Calculated properties

When LaSiBO5 (space group P31) is calculated with r2SCAN, the B/G is 2.17, the longitudinal sound velocity is 7.19 km s⁻¹, the shear sound velocity is 3.84 km s⁻¹, the average speed of sound is 4.29 km s⁻¹, the characteristic Debye temperature Θ is 565 K and the minimum phonon thermal conductivity is 1.6 W/mK.
When a neutral native N interstitial (Nᵢ) in indium gallium aluminum nitride (InGa₆AlN₈) (space group P3m1, #156) (48 atoms per supercell) is calculated with LDA, the M_tot per cell is 1 Bohr magnetons and the largest single-site spin moment (m_max) is 0.439 Bohr magnetons.
When gallium ruthenium oxide (GaRuO₄) (space group P2₁/c, #14) is calculated with r2SCAN, the Ru–O nearest-neighbor distance is 1.92 Å and the Ga–O nearest-neighbor distance is 1.97 Å.
We ran r2SCAN on barium strontium palladium oxide (BaSrPdO₄) (space group I4mm, #107) and found that its electronic DOS at the Fermi energy is 0.26 per eV per atom.
When CuSeF (space group C2/m, #12) is calculated with HSE06, the calculated electronic band gap is 0.26 eV.
We ran r2SCAN on La₂Ir₃Sn intermetallic (space group R-3m, #166) (remark: metallic, and in good metals electrons carry most of the heat) and found that its B/G is 3.68, its longitudinal sound velocity is 3.90 km s⁻¹, its shear sound velocity is 1.74 km s⁻¹, its average speed of sound is 1.97 km s⁻¹, its characteristic Debye temperature Θ is 214 K and its minimum phonon thermal conductivity is 0.55 W/mK.
When holes in AlPS4 (space group P-42c) is calculated with HSE06 with spin–orbit coupling, the Seebeck coefficient at 900 K and a carrier concentration of 1e+18 cm⁻³ is 739 μV K⁻¹, the Seebeck coefficient at 900 K and a carrier concentration of 1e+19 cm⁻³ is 541 μV K⁻¹, the Seebeck coefficient at 900 K and a carrier concentration of 1e+20 cm⁻³ is 345 μV K⁻¹ and the Seebeck coefficient at 900 K and a carrier concentration of 1e+21 cm⁻³ is 159 μV K⁻¹.
When La₃Mg₄Zn₄ intermetallic (space group Immm, #71) is calculated with r2SCAN, the logarithmic volume derivative of the magnetic moment is 5.06 and the inverse volume compressibility is 45.7 GPa.